According to r2SCAN+rVV10, AuLiS (Cmcm) has a total spin moment per formula unit of 0.00 μB.

At the r2SCAN+U level, Nb2MnLi2O5 (R3m) shows a total spin moment per formula unit of 0.00 μB.

According to DFT-r2SCAN, FePb2Tl2O6 (I4/mmm) (remark: another spin order may be lower) has a total spin moment per formula unit of 3.68 μB.

At the DFT-r2SCAN level, Ba2FeSnO6 (P4/mmm) (remark: the magnetic order is undecided) shows a total spin moment per formula unit of 0.00 μB.

At the DFT-r2SCAN level, SrNi2Si (Pmmn) shows a total spin moment per formula unit of 0.00 μB.

At the vdW-DF2 level, V4O2H7F (P1) (remark: another spin order may be lower) shows a total spin moment per formula unit of 8.00 μB.

At the DFT-PBE level, Sr3Au2Te2 (R-3m) shows a total spin moment per formula unit of 0.00 μB.

At the DFT-r2SCAN level, Pd3NaSi2 (Imm2) shows a total spin moment per formula unit of 0.00 μB.

According to r2SCAN+D4, YbB6 (Pm-3m) has a total spin moment per formula unit of 0.00 μB.

According to r2SCAN+rVV10, SrNi6C2 (Fd-3m) has a total spin moment per formula unit of 0.00 μB.

At the DFT-PBEsol level, Fe6InGa3Al2 (Cm) (remark: another spin order may be lower) shows a total spin moment per formula unit of 10.14 μB.

At the DFT-HSE06 level, Cd3MgSe4 (P-43m) shows a total spin moment per formula unit of 0.00 μB.

At the r2SCAN+rVV10 level, S12CO2 (R-3m) shows a total spin moment per formula unit of 0.00 μB.

According to r2SCAN+rVV10, LaTl2CsSeS2 (P2_1/m) has a total spin moment per formula unit of 0.00 μB.

According to DFT-HSE06, K2PuCl6 (P-3m1) (remark: another spin order may be lower) has a total spin moment per formula unit of 4.00 μB.

At the DFT-PBE level, AlFe8Zr3 (R3m) shows a total spin moment per formula unit of 12.4 μB.

At the DFT-r2SCAN level, Lu6Nb2C7 (Fm-3m) shows a total spin moment per formula unit of 0.91 μB.

At the DFT-r2SCAN level, Ag15Cu8CdP8O32 (P1) shows a total spin moment per formula unit of 0.00 μB.

According to r2SCAN+rVV10, FeKO2 (Pbca) (remark: in its own antiferromagnetic order) has a total spin moment per formula unit of 0.00 μB.

At the DFT-r2SCAN level, Ni2NpSi2 (I4/mmm) shows a total spin moment per formula unit of 0.00 μB.

According to optB88-vdW, Al2PtCo3 (Cm) (remark: another spin order may be lower) has a total spin moment per formula unit of 1.85 μB.

At the DFT-HSE06 level, Cu2GeSe2S (Cc) shows a total spin moment per formula unit of 0.00 μB.

According to r2SCAN+rVV10, PdGdSi3 (I4mm) (remark: the magnetic order is undecided) has a total spin moment per formula unit of 7.04 μB.

At the DFT-HSE06 level, ZrBaF6 (Fm-3m) shows a total spin moment per formula unit of 0.00 μB.